First-principles data

Compound; Space group; System; Theory; Volume [Å3/atom]
tetragonal AgCuZnSiSe₄; I4̄; -1% isotropic strain within the (100) plane; PET-MAD-S 1.6 (machine-learned potential); 22.5
Nb4CoIr3; I4/mmm; -; DFT-PBEsol; 15.2